Calculations on Y6SiS5 (C2/m) with r2SCAN meta-GGA yield a cell volume per atom of 21.9 Å3/atom.

With MACE-MPA-0 (machine-learned potential), we obtain for Mn6O (P-31m) a cell volume per atom of 17.3 Å3/atom.

With HSE06 hybrid DFT, we obtain for potassium tetratitanate (C2/m) (at 4 GPa) a cell volume per atom of 12.7 Å3/atom.

With r²SCAN+rVV10, we obtain for NpCl4F (I4/m) a cell volume per atom of 27.1 Å3/atom.

With r2SCAN meta-GGA, we obtain for SnPbSb2O4ICl (Cm) (2 + 2 superlattice) a cell volume per atom of 20.9 Å3/atom.

With r2SCAN meta-GGA, we obtain for Sr2CuNiCoFeN4 (P2) a cell volume per atom of 13.8 Å3/atom.

With HSE06 hybrid DFT, we obtain for InGa3O6 (Cm) a cell volume per atom of 11.4 Å3/atom.

With r2SCAN meta-GGA, we obtain for Y3Rh7Ge4 (C2/m) a cell volume per atom of 16.8 Å3/atom.

Calculations on Ag2CuS2 (Immm) with r2SCAN meta-GGA yield a cell volume per atom of 19.9 Å3/atom.

With r2SCAN meta-GGA, we obtain for Cu3Ag (P4/mmm) a cell volume per atom of 12.9 Å3/atom.

With r2SCAN meta-GGA, we obtain for U2VIr3 (P63/mmc) a cell volume per atom of 17.5 Å3/atom.

With DFT (PBEsol), we obtain for ordered Hg0.375Zn0.625S0.625Se0.375 (P3m1) (+2.4% biaxial strain in the (0001) plane) a cell volume per atom of 23.2 Å3/atom.